Simulation summary

Hg3ZrSe2Br6 (space group P2_1/c) / r2SCAN+rVV10 / G: 10.4 GPa / Young's modulus E: 27.3 GPa / Poisson's ratio: 0.31 / density ρ: 6.20 g/cm^3 / modulus of hydrostatic compression: 23.1 GPa / A^U: 1.1; vs measured: Hg3ZrSe2Br6 (phase not stated): density = 6.16 g/cm³ (calculated from lattice parameters, X-ray density)
TiCoRhGe (space group F-43m) / DFT (r2SCAN) / G: 71.0 GPa / Young's modulus E: 190 GPa / Poisson's ratio: 0.34 / density ρ: 8.72 g/cm^3 / modulus of hydrostatic compression: 200 GPa / A^U: 1.5
Ba2Te2S5 (space group P-1) / r2SCAN+rVV10 / G: 10.4 GPa / Young's modulus E: 27.6 GPa / Poisson's ratio: 0.33 / density ρ: 4.23 g/cm^3 / modulus of hydrostatic compression: 22.8 GPa / A^U: 5.3
LaY2GaN (space group P4/mmm) / DFT (r2SCAN) / G: 57.6 GPa / Young's modulus E: 141 GPa / Poisson's ratio: 0.22 / density ρ: 5.79 g/cm^3 / modulus of hydrostatic compression: 84.8 GPa / A^U: 0.25